DFT results

Q: What does DFT (r2SCAN) give for Rh<sub>3</sub>MgCa<sub>2</sub> (space group P6<sub>3</sub>/mmc)?
A: The ΔE<sub>hull</sub> is 5 meV/atom, the E<sub>coh</sub> is 4.13 eV/atom, the electronic DOS g(E<sub>F</sub>) is 0.51 per eV per atom, the Sommerfeld constant without mass enhancement is 7.26 mJ/(mol K²) and the mass per unit volume is 6.18 g/cm³.